Calculated properties

Within optB86b-vdW, Fe2As in P4/nmm is found to have a unit cell volume of 75.00 Å³ and a number of atoms in the cell of 6.

Within LDA, AlNiCuHf in No. 216 is found to have a unit cell volume of 217.8 Å³ and a number of atoms in the cell of 16.